DFT results

At the PET-MAD-S 1.6+D3(BJ) (machine-learned potential) level, NO₂ (P-1, triclinic) shows a cell volume V (6 atoms) of 78.07 Å³ and a volume per atom of 13.01 Å³.
At the vdW-DF3-opt1 level, TiMgCl₆ (R-3, rhombohedral) shows a unit cell volume (hexagonal axes) of 518.8 Å³ and a number of atoms in the cell of 24.
According to PBE, Fe₉Y₂Gd (R3m, rhombohedral) has a unit-cell volume (hexagonal axes) of 547.6 Å³ and a number of atoms in the cell of 36.
According to r²SCAN, PtLaSi (P-6m2, hexagonal) has a unit cell volume of 67.35 Å³ and a number of atoms in the cell of 3.
At the HSE06 level, NiIr₂Zr (P4/mmm, tetragonal) shows a volume of the unit cell (Z = 1) of 58.17 Å³.
According to PET-OMAD-S+D3(BJ) (machine-learned potential), HfSi₅N₈ (Pm, monoclinic) has a unit cell volume of 157.7 Å³ and a number of atoms in the cell of 14.
According to PBEsol, wurtzite Si₀.₅Ge₀.₅ (P6₃mc, hexagonal) has a unit cell volume of 84.82 Å³ and a number of atoms in the cell of 4.
At the WC level, FePt2Ga (I4/mmm) shows a cell volume V of 112.8 Å³ and a number of atoms in the cell of 8.
At the MACE-MPA-0 (machine-learned potential) level, LiZrCoSi (P-43m) shows a unit cell volume (Z = 4) of 214.3 Å³.
According to r²SCAN, AlCu₄K₄F₁₅ (P4/m, tetragonal) has a volume of the conventional unit cell (Z = 1) of 319.0 Å³ and a volume per atom of 13.29 Å³.
At the r²SCAN+D3(BJ) level, VF₅ (P4/n, tetragonal) (remark: doubtful: two programs disagree under rVV10) shows a unit cell volume of 161.0 Å³ and a number of formula units Z of 2.
At the r²SCAN level, Ti₃WP₆O₂₄ (R3, rhombohedral) shows a unit cell volume (hexagonal axes, 102 atoms) of 1377 Å³ and a volume per atom of 13.50 Å³.